DFT results

Formula & Space group & Functional & Result & lab value \\
\hline
BeFeF5 & C2/c & r2SCAN+U & D_calc 2.96 g/cm³ & - \\
KBa2Ta3O10 & Amm2 & r²SCAN & D_calc 6.92 g/cm³; E_compound − E_competing phases 28 meV per atom; cohesive energy 6.73 eV per atom & - \\
BaSbS3 & P21/c & r2SCAN+rVV10 & D_calc 4.11 g/cm³; cohesive energy 4.00 eV per atom & - \\
Tm5CuTl2 & I4/mcm & r²SCAN & D_calc 10.68 g/cm³; E_compound − E_competing phases 41 meV per atom; N(EF) 0.85 per eV per atom & - \\
CdPo & F-43m & r2SCAN+rVV10 & D_calc 7.08 g/cm³; E_compound − E_competing phases -179 meV per atom; cohesive energy 2.19 eV per atom; N(EF) 0.00 per eV per atom & density = 7.2 g/cm³ (sphalerite) \\
ordered La3In0.5Ga0.5 & P4/mmm & r2SCAN+rVV10 & D_calc 6.89 g/cm³; E_compound − E_competing phases 32 meV per atom; cohesive energy 4.24 eV per atom; N(EF) 1.34 per eV per atom & - \\
ReRuP & P-62m & r²SCAN & D_calc 13.30 g/cm³; E_compound − E_competing phases 120 meV per atom; cohesive energy 6.04 eV per atom; N(EF) 0.39 per eV per atom & - \\
H2SiO & I4_1 & r2SCAN+D4 & D_calc 1.51 g/cm³; E_compound − E_competing phases 68 meV per atom & - \\
CoNi3Zn2P2 & Pm & r²SCAN & D_calc 7.34 g/cm³; cohesive energy 3.86 eV per atom; N(EF) 0.46 per eV per atom & - \\
CoWN2 & P6_3mc & r²SCAN & D_calc 10.86 g/cm³; E_compound − E_competing phases 106 meV per atom; cohesive energy 5.82 eV per atom; N(EF) 0.15 per eV per atom & - \\
BaCaTiO4 & I-4 & r²SCAN & D_calc 3.82 g/cm³; E_compound − E_competing phases 215 meV per atom; cohesive energy 6.01 eV per atom & - \\
LuNi2B2 & I4/mmm & r²SCAN & D_calc 9.73 g/cm³; E_compound − E_competing phases 46 meV per atom; cohesive energy 5.75 eV per atom; N(EF) 0.62 per eV per atom & - \\
BaSbO2(OH)3 & P-1 & r2SCAN+rVV10 & D_calc 5.09 g/cm³; E_compound − E_competing phases -4 meV per atom; cohesive energy 4.42 eV per atom & - \\
Sr4InGe3 & Imm2 & r²SCAN & D_calc 4.62 g/cm³; E_compound − E_competing phases 29 meV per atom; cohesive energy 3.31 eV per atom; N(EF) 0.24 per eV per atom & - \\
CsPbO(CO3) & P1 & r²SCAN & D_calc 5.70 g/cm³; E_compound − E_competing phases 57 meV per atom; cohesive energy 4.71 eV per atom & - \\
Zr5Ir3S & P6_3/mcm & r²SCAN & D_calc 10.65 g/cm³; E_compound − E_competing phases 60 meV per atom; cohesive energy 6.91 eV per atom; N(EF) 0.54 per eV per atom & - \\